Simulation summary

When LaSbSiSn [Pmmm, #47] is calculated with DFT-PBEsol, the unit cell volume (4 atoms) is 97.34 Å³.
We ran DFT-r2SCAN on Al2In3N2P3 [R3m, #160] and found that its cell volume (hexagonal axes) is 577.5 Å³ and its number of formula units Z is 3.
When CrO4Sr2 [Fd-3m, #227] is calculated with r²SCAN+U, the unit cell volume is 840.6 Å³ and the number of atoms in the cell is 56.
We ran r²SCAN+rVV10 on Y2SnP [R-3m] and found that its unit cell volume (hexagonal axes, 12 atoms) is 308.8 Å³.
We ran SOGGA on CdGa3Sc2 [P3m1, #156] and found that its cell volume V (6 atoms) is 108.6 Å³.
When Nb2Si3As [P4mm] is calculated with DFT-r2SCAN, the conventional cell volume (Z = 1) is 94.98 Å³ and the volume per atom is 15.83 Å³.
We ran MACE-MPA-0 (machine-learned potential) on Ga2LaO6Y [R32, #155] and found that its conventional cell volume (hexagonal axes) is 353.5 Å³ and its number of formula units Z is 3.
When NRuV2 [P63/mmc, #194] is calculated with DFT-r2SCAN, the volume of the conventional unit cell is 88.96 Å³ and the number of formula units Z is 2.
We ran DFT-PBEsol on As3B4N [P-43m, #215] and found that its unit cell volume is 91.34 Å³ and its number of formula units Z is 1.
We ran DFT-HSE06 on Au5NiSb [P4/mmm, #123] and found that its unit cell volume is 130.6 Å³ and its number of formula units Z is 1.
We ran DFT-r2SCAN on FeGeRuZr [F-43m, #216] and found that its unit-cell volume (Z = 4) is 229.9 Å³.
We ran DFT-PBEsol on C6Si2TaW3 [P3m1, #156] and found that its unit cell volume (Z = 1) is 144.5 Å³ and its volume per atom is 12.04 Å³.
When AsILi4 [I4/mmm, #139] is calculated with DFT (LDA), the cell volume V (Z = 2) is 256.9 Å³.
We ran DFT-r2SCAN on CoLa5Rh [P21/m, #11] and found that its unit cell volume is 444.8 Å³ and its number of formula units Z is 2.
When AsTe [Fm-3m, #225] is calculated with DFT-HSE06, the volume of the unit cell is 200.1 Å³ and the number of formula units Z is 4.
We ran WC on PbHfO3 (lead hafnium oxide) [R3m, #160] and found that its unit-cell volume (hexagonal axes) is 212.0 Å³ and its number of atoms in the cell is 15.